Calculated properties

| compound | symmetry | theory | result |
|---|---|---|---|
| Sc2InSe | R3m, rhombohedral | r2SCAN | field gradient Vzz (In) -24.1 ×10²¹ V/m²; field gradient's asymmetry (In) 0.00; quadrupole coupling size (In) 449 MHz; highest NQR line (In) 74.9 MHz; field gradient Vzz (Se) 2.95 ×10²¹ V/m²; field gradient's asymmetry (Se) 0.00 |
| FePdAl2 | P4/mmm, tetragonal | r2SCAN | field gradient Vzz (Al) 0.34 ×10²¹ V/m²; field gradient's asymmetry (Al) 0.00; quadrupole coupling size (Al) 1.22 MHz; highest NQR line (Al) 0.365 MHz |
| NaLi2AsSe4 | I-42m, tetragonal | r2SCAN+rVV10 | field gradient Vzz (Na) 0.40 ×10²¹ V/m²; field gradient's asymmetry (Na) 0.00; quadrupole coupling size (Na) 1.01 MHz; highest NQR line (Na) 0.507 MHz; field gradient Vzz (Li) 0.127 ×10²¹ V/m²; field gradient's asymmetry (Li) 0.00 |
| Li2Y2PaS6 | C2/m | r2SCAN | field gradient Vzz (Li) 0.023 ×10²¹ V/m²; field gradient's asymmetry (Li) 0.36; quadrupole coupling size (Li) 0.023 MHz; highest NQR line (Li) 0.012 MHz; field gradient Vzz (Y) 3.11 ×10²¹ V/m²; field gradient's asymmetry (Y) 0.29 |
| Ba2InGa | P4/mmm, tetragonal | r2SCAN | field gradient Vzz (Ga) 0.01 ×10²¹ V/m² |
| YRhAgAu | Pmmm, orthorhombic | r2SCAN | field gradient Vzz (Y) -2.60 ×10²¹ V/m²; field gradient's asymmetry (Y) 0.10; field gradient Vzz (Rh) -7.76 ×10²¹ V/m²; field gradient's asymmetry (Rh) 0.21; field gradient Vzz (Ag) -6.56 ×10²¹ V/m²; field gradient's asymmetry (Ag) 0.28 |
| Zr5Si3B | P63/mcm | r2SCAN | field gradient Vzz (Si) 3.01 ×10²¹ V/m²; field gradient's asymmetry (Si) 0.98; field gradient Vzz (B) 0.62 ×10²¹ V/m²; field gradient's asymmetry (B) 0.00; quadrupole coupling size (B) 0.613 MHz; highest NQR line (B) 0.307 MHz |
| MnFeSi2 | P4/mmm, tetragonal | r2SCAN | field gradient Vzz (Mn) 2.74 ×10²¹ V/m²; field gradient's asymmetry (Mn) 0.00; quadrupole coupling size (Mn) 21.9 MHz; highest NQR line (Mn) 6.56 MHz; field gradient Vzz (Fe) -0.79 ×10²¹ V/m²; field gradient's asymmetry (Fe) 0.00 |
| Co8RuSe8 | Fm-3m, cubic | r2SCAN | field gradient Vzz (Co) 0.97 ×10²¹ V/m²; field gradient's asymmetry (Co) 0.64; quadrupole coupling size (Co) 9.84 MHz; highest NQR line (Co) 2.02 MHz; field gradient Vzz (Ru) -1.05 ×10²¹ V/m²; field gradient's asymmetry (Ru) 0.00 |
| Ca2TaNbN4 | P2/m, monoclinic | r2SCAN | field gradient Vzz (Ta) -4.36 ×10²¹ V/m²; field gradient's asymmetry (Ta) 0.31; quadrupole coupling size (Ta) 334 MHz; highest NQR line (Ta) 71.0 MHz; field gradient Vzz (Nb) -2.68 ×10²¹ V/m²; field gradient's asymmetry (Nb) 0.10 |
| Cs3AgSe2 | R-3c, rhombohedral | r2SCAN+rVV10 | field gradient Vzz (Cs) 5.48 ×10²¹ V/m²; field gradient's asymmetry (Cs) 0.92; quadrupole coupling size (Cs) 0.454 MHz; highest NQR line (Cs) 0.088 MHz; field gradient Vzz (Ag) -23.4 ×10²¹ V/m²; field gradient's asymmetry (Ag) 0.00 |
| BaCaMgP2 | Cmc21 | r2SCAN+rVV10 | field gradient Vzz (Ba) -7.11 ×10²¹ V/m²; field gradient's asymmetry (Ba) 0.99; quadrupole coupling size (Ba) 40.5 MHz; highest NQR line (Ba) 23.4 MHz; field gradient Vzz (Ca) 1.92 ×10²¹ V/m²; field gradient's asymmetry (Ca) 0.28 |
| GaSnON | Pca2_1, orthorhombic | r2SCAN+rVV10 | field gradient Vzz (Ga) 5.61 ×10²¹ V/m²; field gradient's asymmetry (Ga) 0.35; quadrupole coupling size (Ga) 23.2 MHz; highest NQR line (Ga) 11.8 MHz; field gradient Vzz (Sn) -27.9 ×10²¹ V/m²; field gradient's asymmetry (Sn) 0.28 |
| Ti2Ru5GaB2 | P4/mbm, tetragonal | r2SCAN | field gradient Vzz (Ti) -1.67 ×10²¹ V/m²; field gradient's asymmetry (Ti) 0.54; quadrupole coupling size (Ti) 10.0 MHz; highest NQR line (Ti) 2.08 MHz; field gradient Vzz (Ga) 2.96 ×10²¹ V/m²; field gradient's asymmetry (Ga) 0.00 |
| TlCuMn2Cl8 | P-3 | r2SCAN+U+rVV10 | field gradient Vzz (Tl) 0.56 ×10²¹ V/m²; field gradient's asymmetry (Tl) 0.00; field gradient Vzz (Cu) -0.48 ×10²¹ V/m²; field gradient's asymmetry (Cu) 0.00; quadrupole coupling size (Cu) 2.53 MHz; highest NQR line (Cu) 1.26 MHz |
| Li2Mg3Cl8 | C2/m, monoclinic | r2SCAN | field gradient Vzz (Li) 0.024 ×10²¹ V/m²; field gradient's asymmetry (Li) 0.20; quadrupole coupling size (Li) 0.023 MHz; highest NQR line (Li) 0.012 MHz |